Calculations on Hg4Se3Te (space group P3m1) with r2SCAN+D3(BJ)-ATM yield a cell volume of 245.1 Å³ and a number of formula units Z of 1.

With r2SCAN, we obtain for Ga3P2Sb (space group P3m1) a unit cell volume (Z = 1) of 138.6 Å³.

Calculations on Ba2B2O5 (space group P-1) with r2SCAN yield a conventional cell volume of 283.7 Å³, a number of atoms in the cell of 18 and a volume per atom of 15.76 Å³.

Calculations on KAlTe2 (space group I-4m2) with HSEsol yield a cell volume (Z = 2) of 257.4 Å³.